DFT results

## tetragonal Y5PdAg4 (P4/mmm, no. 123)
r2SCAN results
energy above hull: 9 meV/atom
cohesive energy: 4.05 eV/atom
states at Fermi level: 0.60 per eV per atom
unenhanced Sommerfeld coefficient: 14.2 mJ/(mol K²)
density: 6.99 g/cm³

## monoclinic Ca2Rh2Al (C2/c, no. 15)
r2SCAN results
energy above hull: 10 meV/atom
cohesive energy: 4.39 eV/atom
states at Fermi level: 0.39 per eV per atom
unenhanced Sommerfeld coefficient: 4.55 mJ/(mol K²)
density: 5.01 g/cm³

## tetragonal tantalum trialuminide (TaAl3) (I4/mmm, no. 139)
r2SCAN results
energy above hull: 89 meV/atom
cohesive energy: 4.96 eV/atom
states at Fermi level: 0.35 per eV per atom
unenhanced Sommerfeld coefficient: 3.28 mJ/(mol K²)
density: 6.94 g/cm³
formation energy with spin-orbit coupling: -0.276 eV/atom
experiment: TaAl3 (DO22, I4/mmm): cohesive energy 4.79 eV per atom (derived from heat of formation); TaAl3 (tetragonal, I4/mmm): density 6.74 g/cm³ (theoretical density)

## tetragonal MoPd3Cu2 (P4/mmm, no. 123)
r2SCAN results
energy above hull: 21 meV/atom
cohesive energy: 4.37 eV/atom
states at Fermi level: 0.62 per eV per atom
unenhanced Sommerfeld coefficient: 8.70 mJ/(mol K²)
density: 10.87 g/cm³